Computed values

According to r2SCAN, tetragonal V₂CoB₂H in No. 127 has a ρ of 6.37 g/cm3, an energy above the convex hull of competing phases of 56 meV per atom, an energy of cohesion of 5.35 eV atom⁻¹ and a D(EF) of 0.35 per eV per atom.
At the r²SCAN+rVV10 level, rhombohedral Ag₂PtBr₆ in No. 148 shows a ρ of 6.31 g/cm3, an energy above the convex hull of competing phases of -41 meV per atom and an energy of cohesion of 2.78 eV atom⁻¹.
At the r2SCAN level, cubic ScPd₃H₄ in No. 221 shows a ρ of 8.32 g/cm3, an energy above the convex hull of competing phases of 133 meV per atom, an energy of cohesion of 3.53 eV atom⁻¹ and a D(EF) of 0.25 per eV per atom.
According to r2SCAN, hexagonal Ba₃OsON₄ in No. 186 has a ρ of 6.55 g/cm3, an energy above the convex hull of competing phases of 83 meV per atom and an energy of cohesion of 5.12 eV atom⁻¹.
According to r²SCAN+rVV10, monoclinic P₂TeO₇ in No. 14 has a ρ of 3.87 g/cm3, an energy above the convex hull of competing phases of 12 meV per atom and an energy of cohesion of 4.89 eV atom⁻¹.
According to r²SCAN+rVV10, rhombohedral KHf₃Bi₅ in No. 160 has a ρ of 8.80 g/cm3, an energy of cohesion of 4.00 eV atom⁻¹ and a D(EF) of 0.43 per eV per atom.
According to PBE, CuPtF6 in P-1 has a ρ of 5.85 g/cm3, an energy above the convex hull of competing phases of -59 meV per atom and an energy of cohesion of 3.41 eV atom⁻¹.
According to PBE, orthorhombic La₃Al₁₁ in No. 71 has a ρ of 4.00 g/cm3, an energy of cohesion of 4.00 eV atom⁻¹ and a D(EF) of 0.29 per eV per atom.
At the r²SCAN+U level, triclinic nickel metavanadate shows a ρ of 4.36 g/cm3 and an energy above the convex hull of competing phases of -1 meV per atom.
At the r2SCAN level, tetragonal CsNa₂Pb₂Cl₇ in No. 139 shows a ρ of 3.76 g/cm3, an energy above the convex hull of competing phases of 45 meV per atom and an energy of cohesion of 3.22 eV atom⁻¹.
According to r²SCAN+rVV10, tetragonal La₂MnO₄ in No. 139 has a ρ of 6.80 g/cm3, an energy above the convex hull of competing phases of 95 meV per atom, an energy of cohesion of 6.48 eV atom⁻¹ and a D(EF) of 0.12 per eV per atom.
At the r2SCAN level, tetragonal La₃HoO₄Te₂ in No. 99 shows a ρ of 6.96 g/cm3 and an energy above the convex hull of competing phases of 20 meV per atom.